When GaSe2 (P-1) is calculated with HSE06 hybrid DFT, the complexity factor of the holes in HSE06 is 2.8, the hole mass in HSE06, in the lightest direction is 1.21 mₑ, the hole mass in HSE06, in the heaviest direction is 3.59 mₑ, the least vertical distance from the holes' band to the next, near its edge, in HSE06 is 1.10 eV, the assured complexity factor of the holes in HSE06 is 2.5 and the assured density-of-states mass of the holes in HSE06 is 3.50 mₑ.